Task: estimate the r²SCAN shifted to the HSE06 gap result for trigonal EuGaTeO6 (No. 163).
Answer: refractive index at long wavelengths 1.88, electronic permittivity 3.53, refractive index at 589 nm 1.93, birefringence at long wavelengths 0.027, birefringence at 589 nm 0.043 and Abbe number 19

Task: estimate the r²SCAN+D3(BJ) result for rhombohedral As10Te3 (No. 166) (external pressure of 1.5 GPa).
Answer: density of states within about 0.4 eV of the Fermi level 0.187 states/eV per atom

Q: What does r2SCAN give for orthorhombic YCo2CP (No. 63)?
A: The largest spin moment within a sphere is 0.47 μB.

Q: What does r2SCAN give for tetragonal LaZrIr2Al (No. 119)?
A: The mean Bader basin volume (La) is 21.4 Å³, the mean Bader basin volume (Zr) is 14.3 Å³, the mean Bader basin volume (Ir) is 29.9 Å³ and the mean Bader basin volume (Al) is 8.4 Å³.

Q: What does r2SCAN give for Cd2OS (P3m1) (at 0.5 GPa)?
A: The volume is 20.4 Å³ per atom.

Q: What does r2SCAN give for La12YIn3 (P4/mmm)?
A: The computed band gap is 0.00 eV.

Task: estimate the r2SCAN result for chalcopyrite MgSnAs2(001).
Answer: surface energy 0.75 J/m²

Q: What does r²SCAN+rVV10 give for CrB (021)/Pt3Si (11-1)?
A: The work of separation is 5.25 J/m², the shortest distance across is 2.41 Å and the contact potential is -0.613 eV.